Compound & Space group & Theory & Result \\
\hline
Mn5CoSn6 & #71 & SevenNet-0 (machine-learned potential) & volume of the conventional unit cell (Z = 2) 449.0 Å³ \\
Mg2PbP2 & #115 & r²SCAN & cell volume V (Z = 1) 109.8 Å³ \\
B2 rhodium aluminide & #221 & r2SCANh & unit cell volume (Z = 1) 26.14 Å³ \\
Hg5SSeTe3 & #160 & r2SCAN+D3(BJ)-ATM & volume of the conventional unit cell (hexagonal axes) 957.4 Å³; number of formula units Z 3 \\
CuAu-ordered GaP0.5As0.5 & #115 & r2SCAN+D3(BJ) & unit cell volume (4 atoms) 85.61 Å³; volume per atom 21.40 Å³ \\
Ag5FBr4 & #139 & PBE & unit-cell volume (20 atoms) 500.9 Å³ \\
Au7Cu & #225 & r²SCAN & unit cell volume (32 atoms) 540.8 Å³; volume per atom 16.90 Å³ \\
MnCo3Al2 & #164 & SevenNet-l3i5 (machine-learned potential) & conventional cell volume (12 atoms) 139.4 Å³ \\
HgGa4Sb4Te & #160 & HSEsol & cell volume (hexagonal axes) 873.9 Å³; number of atoms in the cell 30; volume per atom 29.13 Å³ \\
CsTl2TaTe4 & #121 & r2SCAN+rVV10 & conventional cell volume 623.4 Å³; number of formula units Z 2 \\
Pd2AuGaO5 & P21/m & r²SCAN & volume of the conventional unit cell 887.8 Å³; number of atoms in the cell 72 \\
Hg3CdS4 & #215 & MS1 & unit cell volume 209.0 Å³; number of formula units Z 1 \\
antiperovskite Sr3SnO & Pm-3m & PBEsol & unit cell volume 131.9 Å³; number of formula units Z 1; volume per atom 26.38 Å³ \\
YTe & P63/mmc & r²SCAN & unit cell volume (8 atoms) 235.1 Å³ \\
ordered Ta0.25Nb0.75Ni2 & #156 & PBEsol & volume of the conventional unit cell 149.7 Å³; number of atoms in the cell 12 \\
Mg6TiO8 & #225 & HSE06 & unit-cell volume 597.6 Å³; number of formula units Z 4; volume per atom 9.960 Å³ \\
Ti13Se8S18 & #164 & r2SCAN+rVV10 & unit-cell volume 783.5 Å³; number of atoms in the cell 39 \\
D1a TiCu4 & - & MACE-MPA-0 (machine-learned potential) & unit cell volume (10 atoms) 128.3 Å³; volume per atom 12.83 Å³ \\
Cd2SbI & R-3m & MACE-MPA-0 (machine-learned potential) & volume of the unit cell (hexagonal axes) 374.6 Å³; number of formula units Z 3 \\
Rb3Hg4Ge3F19 & #12 & HSE06 & volume of the conventional unit cell (Z = 2) 1176 Å³ \\
sulfur(II) bromide & #109 & r2SCAN+rVV10 & unit cell volume (12 atoms) 378.7 Å³ \\
InAuPdBi & #216 & PET-OMat-S (machine-learned potential) & unit cell volume (16 atoms) 352.1 Å³; volume per atom 22.01 Å³ \\
TiHf2SiO8 & Pm & PBEsol & volume of the conventional unit cell 128.6 Å³; number of formula units Z 1; volume per atom 10.71 Å³ \\
Pb7Se6Te & #12 & HSE06 & volume of the unit cell 843.9 Å³; number of formula units Z 2 \\